First-principles data

[an optimally tuned hybrid (PBE-based)] YTeCl (Pmmn, no. 59): tuned short-range Fock exchange fraction α = 34.9 %, spread Ω of the Wannier function used in the optimal tuning = 3.19 Å²
[an optimally tuned hybrid (PBE-based)] cassiterite (stannic oxide): tuned short-range Fock exchange fraction α = 25.4 %, spread Ω of the Wannier function used in the optimal tuning = 0.85 Å²
[an optimally tuned hybrid (PBE-based)] zirconium oxysulfate (I-4m2, no. 119): tuned short-range Fock exchange fraction α = 24.8 %, spread Ω of the Wannier function used in the optimal tuning = 1.29 Å²
[an optimally tuned hybrid (PBE-based)] Cs2Tl4SbF9 (P1, no. 1): tuned short-range Fock exchange fraction α = 55.0 %, spread Ω of the Wannier function used in the optimal tuning = 2.37 Å²
[an optimally tuned hybrid (PBE-based)] Al2TeO6 (P4_2/mnm, no. 136): tuned short-range Fock exchange fraction α = 29.6 %, spread Ω of the Wannier function used in the optimal tuning = 0.83 Å²
[an optimally tuned hybrid (PBE-based)] Rb2AuInI6 (C2/m, no. 12): tuned short-range Fock exchange fraction α = 44.9 %, spread Ω of the Wannier function used in the optimal tuning = 2.37 Å²
[an optimally tuned hybrid (PBE-based)] GaAlO3 (R-3, no. 148): tuned short-range Fock exchange fraction α = 30.5 %, spread Ω of the Wannier function used in the optimal tuning = 0.86 Å²
[an optimally tuned hybrid (PBE-based)] PbLa3BiO4(SO4)S2 (Cc, no. 9): tuned short-range Fock exchange fraction α = 20.8 %, spread Ω of the Wannier function used in the optimal tuning = 2.35 Å²